First-principles data

Sc4V2O9 (P-3c1); r²SCAN; unit cell volume 334.5 Å³; number of atoms in the cell 30
TiPd4Pt (Cmmm); r²SCAN; unit cell volume (Z = 2) 178.9 Å³
KB2F7 (R-3); r²SCAN; unit cell volume (hexagonal axes) 399.0 Å³; number of atoms in the cell 30; volume per atom 13.30 Å³
ScMn2Al3 (Pmmm); r²SCAN; unit cell volume (Z = 1) 94.14 Å³
rhodium bismuth telluride Rh2BiTe (P-6m2, hexagonal); r²SCAN; unit cell volume 81.88 Å³; number of atoms in the cell 4
CuPTe2 (R-3m, rhombohedral); WC; unit cell volume (hexagonal axes) 256.3 Å³; number of atoms in the cell 12
ruthenium nickel silicide RuNi2Si4 (R-3m, rhombohedral); LDA; unit cell volume (hexagonal axes, 21 atoms) 273.6 Å³
KNaZn2P2 (P-3m1); r²SCAN; unit cell volume 131.0 Å³; number of atoms in the cell 6; volume per atom 21.84 Å³
Pd2LaSbAs (P4/nmm, tetragonal); r²SCAN; unit cell volume 213.5 Å³; number of formula units Z 2
tin arsenide Sn3As2 (R-3m, rhombohedral); r2SCAN+rVV10; unit cell volume (hexagonal axes) 378.3 Å³; number of formula units Z 3
calcium manganese arsenide CaMn2As2 (P-3m1, trigonal); LDA (remark: not the ground state); unit cell volume 88.24 Å³; number of formula units Z 1
NbI2Cl5 (I4mm, tetragonal); r2SCAN+rVV10; unit cell volume 540.3 Å³; number of atoms in the cell 16
rock-salt CaTe (Fm-3m); PBE; unit cell volume 261.3 Å³; number of formula units Z 4; volume per atom 32.66 Å³
Sc2PCl3 (P4/mmm); revPBE; unit cell volume 141.0 Å³; number of formula units Z 1
intermetallic Zr3CuZn2 (P4/mmm, tetragonal); r²SCAN; unit cell volume (Z = 1) 107.9 Å³; volume per atom 17.99 Å³
orthorhombic CrSmO3; PBE+U; unit cell volume (Z = 4) 232.6 Å³
Tl3Mo3SbSe3 (P63/m); r²SCAN; unit cell volume 536.8 Å³; number of formula units Z 2; volume per atom 26.84 Å³
intermetallic ZrVW4 (F-43m, cubic); PBEsol; unit cell volume (Z = 4) 412.5 Å³; volume per atom 17.19 Å³
alpha-MgH2 (P42/mnm); revPBE+D3; unit cell volume (6 atoms) 57.60 Å³; volume per atom 9.600 Å³
tin zinc sulfide SnZn4S5 (R3m, rhombohedral); PBE; unit cell volume (hexagonal axes, Z = 3) 644.1 Å³
FeSr2TeO6 (Fm-3m, cubic); PET-OMat-S (machine-learned potential); unit cell volume 526.9 Å³; number of atoms in the cell 40
Te20O41 (P1, triclinic); r²SCAN; unit cell volume (Z = 1) 972.3 Å³
silver indium antimonide Ag2InSb (Pmma, orthorhombic); MACE-MPA-0 (machine-learned potential); unit cell volume (Z = 2) 194.9 Å³
sodium yttrium sulfide NaYS2 (R-3m, rhombohedral); HSE06; unit cell volume (hexagonal axes, Z = 3) 271.7 Å³; volume per atom 22.64 Å³